Computed values

PBEsol run on Ni3Zr2Ba2O8 [No. 139] finished: unit cell volume = 406.8 Å³, number of atoms in the cell = 30
r2SCAN run on Ir3Ti2Li [No. 123] finished: unit cell volume (Z = 1) = 83.76 Å³, volume per atom = 13.96 Å³
PBEsol run on ZnHgPd2 [No. 139] finished: volume of the conventional unit cell = 123.6 Å³, number of formula units Z = 2
r2SCAN run on La4CaTe4 [No. 87] finished: volume of the conventional unit cell (18 atoms) = 652.5 Å³
r2SCAN+rVV10 run on AgCs2AsCl6 [No. 99] finished: cell volume V (Z = 1) = 282.0 Å³
Stillinger-Weber (force field) run on ZnHg2Cd2Se5 [No. 160] finished: unit cell volume (hexagonal axes) = 802.7 Å³, number of formula units Z = 3
PBEsol run on Ta2YLa5O14 [No. 12] finished: volume of the conventional unit cell (44 atoms) = 632.6 Å³
r2SCAN run on pyrochlore Sc2Si2O7 [No. 227] finished: unit cell volume = 800.8 Å³, number of formula units Z = 8
r2SCAN run on AlAuZn2S4 [No. 121] finished: unit-cell volume (Z = 2) = 322.7 Å³
r2SCAN run on NbV2Fe3Ir3Ni3 [P-1] (remark: doubtful) finished: conventional cell volume (Z = 1) = 153.4 Å³, volume per atom = 12.78 Å³
r2SCAN run on Cu2SrO2 [No. 141] finished: unit-cell volume = 293.2 Å³, number of formula units Z = 4
PBEsol run on NaLaTe2 [R-3m] finished: volume of the unit cell (hexagonal axes, 12 atoms) = 401.8 Å³
r2SCAN run on Zr2PdSe6 [C2/m] finished: cell volume V = 394.8 Å³, number of atoms in the cell = 18
r2SCAN run on Ta3Co3GaSb2 [Imm2] finished: cell volume (18 atoms) = 299.2 Å³, volume per atom = 16.62 Å³
r2SCAN run on GaCu4Pd [No. 164] finished: cell volume (6 atoms) = 75.30 Å³
r2SCAN run on SmNaTe2 [No. 166] finished: unit cell volume (hexagonal axes) = 401.1 Å³, number of atoms in the cell = 12
SevenNet-l3i5 (machine-learned potential) run on Al8N4AsP3 [No. 8] finished: conventional cell volume = 472.8 Å³, number of formula units Z = 2
PBE run on CsCl-type InPd finished: volume of the unit cell = 36.21 Å³, number of atoms in the cell = 2
CHGNet 0.3.0 (machine-learned potential) run on rutile-type FeF2 finished: unit cell volume = 76.95 Å³, number of formula units Z = 2, volume per atom = 12.82 Å³
HSE06 run on Al2Ga2Au3CuTe8 [No. 81] finished: unit cell volume (16 atoms) = 470.9 Å³
PBEsol run on Nb2AsP [No. 7] finished: unit cell volume (8 atoms) = 130.7 Å³, volume per atom = 16.33 Å³
r2SCAN run on GaCu6Pd12 [No. 148] finished: unit cell volume (hexagonal axes) = 790.6 Å³, number of formula units Z = 3
MACE-MPA-0 (machine-learned potential) run on Sn7In2 [No. 162] finished: unit cell volume (9 atoms) = 247.8 Å³, volume per atom = 27.53 Å³
r2SCAN run on GaLaCa3Sb4 [No. 218] finished: volume of the conventional unit cell (Z = 8) = 2261 Å³